Simulation summary

Formula, Space group, Case, Theory, Remark, Result
monoclinic IrSe2F, C2/m, for T = 300 K, r²SCAN, -, lattice thermal conductivity (a) 20 W/(m K); lattice thermal conductivity (b) 10 W/(m K); lattice thermal conductivity (c) 16 W/(m K)
trigonal PtNa2TeO6, P-31c, for T = 600 K, r²SCAN, -, lattice thermal conductivity (a) 5.5 W/(m K); lattice thermal conductivity (b) 5.5 W/(m K); lattice thermal conductivity (c) 1.3 W/(m K)
orthorhombic strontium platinum oxide SrPtO3, Cmcm, for T = 300 K, r²SCAN, -, lattice thermal conductivity (a) 50 W/(m K); lattice thermal conductivity (b) 13 W/(m K); lattice thermal conductivity (c) 22 W/(m K)
rhombohedral copper chromium tin sulfide Cu2Cr3SnS8, R-3m, for T = 300 K, r²SCAN, "metallic, and in good metals electrons carry most of the heat; the lattice part leaves out scattering by electrons, so may be too high", lattice thermal conductivity 13 W/(m K); isotopically pure lattice thermal conductivity 13 W/(m K); lattice thermal conductivity in 100 nm grains 4.7 W/(m K); lattice thermal diffusivity 6.1 mm²/s; isochoric heat capacity 2.06 MJ/(m³ K); heat capacity weighted anharmonic linewidth percent of frequency 1.1
Nd2TiO5, Pnma, at 600 K, r²SCAN, -, lattice thermal conductivity 3.0 W/(m K); isotopically pure lattice thermal conductivity 3.0 W/(m K); lattice thermal conductivity in 100 nm grains 2.4 W/(m K); lattice thermal diffusivity 1.2 mm²/s; isochoric heat capacity 2.61 MJ/(m³ K); heat capacity weighted anharmonic linewidth percent of frequency 5.4
MgPtTeO6, P-31c, at 600 K, r²SCAN, -, lattice thermal conductivity (a) 10 W/(m K); lattice thermal conductivity (b) 10 W/(m K); lattice thermal conductivity (c) 2.9 W/(m K)
monoclinic manganese vanadium oxide MnV2O6, C2/c, for T = 300 K, r2SCAN+U, -, lattice thermal conductivity (a) 2.3 W/(m K); lattice thermal conductivity (b) 2.3 W/(m K); lattice thermal conductivity (c) 3.7 W/(m K)
trigonal lithium americium antimonide Li3AmSb2, P-3m1, for T = 300 K, r²SCAN, "metallic, and in good metals electrons carry most of the heat; the lattice part leaves out scattering by electrons, so may be too high", lattice thermal conductivity 4.3 W/(m K); isotopically pure lattice thermal conductivity 4.4 W/(m K); lattice thermal conductivity in 100 nm grains 2.6 W/(m K); lattice thermal diffusivity 2.6 mm²/s; isochoric heat capacity 1.70 MJ/(m³ K); heat capacity weighted anharmonic linewidth percent of frequency 2.9
tetragonal Ti-Cr-Ga compound TiCr5Ga2, P-4m2, for T = 300 K, r²SCAN, "metallic, and in good metals electrons carry most of the heat; the lattice part leaves out scattering by electrons, so may be too high", lattice thermal conductivity 13 W/(m K); isotopically pure lattice thermal conductivity 13 W/(m K); lattice thermal conductivity in 100 nm grains 9.6 W/(m K); lattice thermal diffusivity 4.7 mm²/s; isochoric heat capacity 2.68 MJ/(m³ K); heat capacity weighted anharmonic linewidth percent of frequency 0.37
PtF4, Fdd2, at 300 K, r²SCAN, -, lattice thermal conductivity 3.9 W/(m K); isotopically pure lattice thermal conductivity 3.9 W/(m K); lattice thermal conductivity in 100 nm grains 2.7 W/(m K); lattice thermal diffusivity 1.5 mm²/s; isochoric heat capacity 2.60 MJ/(m³ K); heat capacity weighted anharmonic linewidth percent of frequency 2.4
tetragonal zirconium iron platinum antimonide Zr2FePtSb2, I-42d, for T = 600 K, r²SCAN, -, lattice thermal conductivity (a) 4.8 W/(m K); lattice thermal conductivity (b) 4.8 W/(m K); lattice thermal conductivity (c) 4.6 W/(m K)
monoclinic rubidium antimonide RbSb2, C2/m, for T = 600 K, r2SCAN+rVV10, -, lattice thermal conductivity 0.42 W/(m K); isotopically pure lattice thermal conductivity 0.42 W/(m K); lattice thermal conductivity in 100 nm grains 0.38 W/(m K); lattice thermal diffusivity 0.41 mm²/s; isochoric heat capacity 1.03 MJ/(m³ K); heat capacity weighted anharmonic linewidth percent of frequency 6.9